| Crystal | Symmetry | Method | Result |
|---|---|---|---|
| TiMo2SiC2 | P63/mmc | r²SCAN | volume of the conventional unit cell (Z = 2) 140.6 Å³; volume per atom 11.71 Å³ |
| ScInSe3 | R-3m | r2SCAN+rVV10 | unit cell volume (hexagonal axes, Z = 12) 1619 Å³ |
| GeO2 | Pa-3 | GGA-PBEsol | unit cell volume 104.5 Å³; number of formula units Z 4; volume per atom 8.711 Å³ |
| CrIr3 | P63/mmc | r²SCAN | unit cell volume (Z = 2) 109.4 Å³; volume per atom 13.68 Å³ |
| NaScIn2Cl6 | R3 | GGA-PBEsol | unit-cell volume (hexagonal axes) 801.0 Å³; number of atoms in the cell 30; volume per atom 26.70 Å³ |
| L12 Pt3Ni | Pm-3m | optB88-vdW | volume of the conventional unit cell 58.63 Å³; number of formula units Z 1 |
| Sn3S2Te | P-3m1 | GGA-PBE | cell volume 164.5 Å³; number of formula units Z 1 |
| As3Se2 | R-3m | vdW-DF-cx | cell volume V (hexagonal axes, 15 atoms) 323.1 Å³; volume per atom 21.54 Å³ |
| BiSc2O5 | P1 | r2SCAN+rVV10 | unit cell volume (16 atoms) 204.5 Å³ |
| 3C-GaP | - | GGA-PBEsol | cell volume V 160.6 Å³; number of formula units Z 4; volume per atom 20.07 Å³ |
| Si3CGe2 | P3m1 | r²SCAN | conventional cell volume 104.8 Å³; number of atoms in the cell 6; volume per atom 17.47 Å³ |
| YNb2Ru3 | P4/mmm | SOGGA | cell volume (Z = 1) 99.40 Å³ |
| Ca2Co20CuB6 | Fm-3m | r²SCAN | unit cell volume 1206 Å³; number of formula units Z 4 |
| fcc W | - | GGA-PBEsol | unit-cell volume 64.02 Å³; number of atoms in the cell 4 |
| Pb2ZnF6 | Fm-3m | r²SCAN | volume of the conventional unit cell 487.4 Å³; number of formula units Z 4; volume per atom 13.54 Å³ |
| Sr3LaRhO6 | R-3c | r²SCAN | cell volume (hexagonal axes) 978.8 Å³; number of formula units Z 6 |
| KZr12Te16 | P-1 | r²SCAN | unit-cell volume (Z = 1) 855.8 Å³ |
| Cm6NiAs2 | P-62m | r²SCAN | unit cell volume (9 atoms) 230.9 Å³; volume per atom 25.66 Å³ |
| KCN | Pmmn | GGA-PBEsol | unit-cell volume (Z = 2) 133.2 Å³ |
| WNi3Cu2 | P21/m | r²SCAN | conventional cell volume (72 atoms) 830.2 Å³ |
| BaYCu2Ge2 | P-3m1 | r²SCAN | unit-cell volume (Z = 1) 133.1 Å³; volume per atom 22.18 Å³ |
| MgAl2Se4 | I-4 | r2SCAN+rVV10 | cell volume V (Z = 2) 351.7 Å³ |
| LaNi2Ge2 | I4/mmm | r2SCAN+rVV10 | volume of the conventional unit cell 171.2 Å³; number of atoms in the cell 10 |
| SiP | P63/mmc | r2SCAN+rVV10 | conventional cell volume 329.9 Å³; number of atoms in the cell 16; volume per atom 20.62 Å³ |